Calculated properties

Within r2SCAN, La2Ag2Al in C2/m is found to have a shortest Ag–Al distance of 2.65 Å and a shortest La–Ag distance of 3.23 Å.